Simulation summary

With r²SCAN+rVV10 with HSE06 band edges, we obtain for P42/mnm MoO2(100) on P-421m BaSe3(100) (remark: this method failed a lab check: a barrier's change between two metals on one substrate) an electron barrier height of 0.833 eV and a hole barrier height of 1.02 eV. With r²SCAN+rVV10 with HSE06 band edges, we obtain for single-layer GeS/Ta2Se (remark: this method failed a lab check: a barrier's change between two contacts, against spectra) an electron barrier height of 0.804 eV and a hole barrier height of 1.595 eV. With r²SCAN+rVV10 with HSE06 band edges, we obtain for a PtCoO2(0001) contact on cubic ZnS(111)A (remark: this method failed a lab check: a barrier's change between two metals on one substrate) an electron barrier height of 2.30 eV and a hole barrier height of 1.11 eV. Calculations on a MoP(10-10) contact on SrSnO3(001) with r²SCAN+rVV10 with HSE06 band edges (remark: this method failed a lab check: a barrier's change between two metals on one substrate) yield an electron barrier height of -0.16 eV and a hole barrier height of 3.74 eV. With r²SCAN+rVV10 with HSE06 band edges, we obtain for monolayer Sb2Te3 on Pb(111) (remark: this method failed a lab check: a barrier's change between two contacts, against spectra) an electron barrier height of -0.241 eV and a hole barrier height of 0.975 eV. Calculations on Pd(001)/HfO2(210) (polar orthorhombic hafnia type) with r²SCAN+rVV10 with HSE06 band edges yield an electron barrier height of 3.31 eV. With r²SCAN+rVV10 with HSE06 band edges, we obtain for an Ac(100) contact on La4Ti3O12(10-14) (remark: this method failed a lab check: a barrier's change between two metals on one substrate) an electron barrier height of 0.48 eV and a hole barrier height of 4.02 eV. Calculations on Fe(110)/lithium metasilicate-type Li2SiO3(100) with r²SCAN+rVV10 with HSE06 band edges yield an electron barrier height of 2.81 eV.